First-principles data

Crystal  Space group  Method  Average distance from the Ta site to its 6 nearest neighbors [Å]
TaSb4  C2/c, No. 15  DFT (PBEsol)  2.762